- Zr₄AlAs (zirconium aluminum arsenide) (P4/mcc): r2SCAN meta-GGA bulk modulus 117 GPa
- Nb-Fe-Pd compound Nb₂FePd (P4/mmm): r2SCAN meta-GGA site moments (Nb) -0.11 μB, site moments (Fe) 1.88 μB, site moments (Pd) -0.03 μB
- CaIrAlSi₂ (calcium iridium aluminum silicide) (I4̄m2): r2SCAN meta-GGA states at the Fermi level 0.25 per eV per atom
- Zr-Ti-W-Zn compound ZrTi₅W₂Zn₄ (I4/mmm): r2SCAN+D3(BJ) density of states within about 0.4 eV of the Fermi level 0.818 states/eV per atom
- MoNiCu2 (P4mm), (110) surface, 5.5 Å film: MS-PBEl (remark: doubtful: it includes the strain energy of another functional's geometry) surface energy 2.32 J/m2
- amorphous 60In₂O₃–40Al₂O₃ (mol%): r2SCAN+rVV10 (remark: a learned potential made the glass) density 5.53 g/cm³
- K₂RbSc₃Te₆ (potassium rubidium scandium telluride) (Cm): r2SCAN meta-GGA formation energy -1.48 eV/atom
- VTc₂As (vanadium technetium arsenide) (Fm3̄m), (221) face: r2SCAN+rVV10 surface energy 2.36 J/m2
- single-layer Sb₂Te₃/Tl (0001): r2SCAN+rVV10 with HSE06 band edges (remark: this method failed a lab check: a barrier's change between two contacts, against spectra) electron barrier -0.329 eV, hole barrier 1.063 eV
- Al₂V₂O₇ (aluminum vanadium oxide) (C2/c): r2SCAN+U shear modulus 56.2 GPa, Young's modulus 148 GPa, Poisson ratio 0.32, density 3.54 g/cm³, hydrostatic bulk modulus 129 GPa, universal anisotropy index 0.90
- Hg-In compound Hg₄In₃ (P1̄), (110) face: r2SCAN meta-GGA work function 3.98 eV
- MgO (Fm-3m), interstitial Al: r2SCAN with HSE06 band edges (remark: further charges may be stable) transition level above valence band (+3/+2) 4.44 eV, transition level below conduction band (+3/+2) 2.10 eV, transition level above valence band (+2/+1) 4.82 eV, transition level below conduction band (+2/+1) 1.72 eV, transition level above valence band (+1/0) 6.49 eV, transition level below conduction band (+1/0) 0.05 eV
- La-Co-Ga compound LaCo₂Ga₂ (I4/mmm): r2SCAN meta-GGA field gradient Vzz (La) -11.4 ×10²¹ V/m², field gradient's asymmetry (La) 0.00, quadrupole coupling size (La) 57.0 MHz, highest NQR line (La) 12.2 MHz, field gradient Vzz (Co) 0.75 ×10²¹ V/m², field gradient's asymmetry (Co) 0.00
- Ca₄LuO(BO₃)₃ (Cm): r2SCAN meta-GGA elastic constant (C46) 6.5 GPa
- TbHoSi2O7 (C2): r2SCAN meta-GGA electron effective mass 0.53 m_e
- C₃H₁₀CaCl₂N₂O₄ (P1̄): r2SCAN+rVV10 electron effective mass 8.20 m_e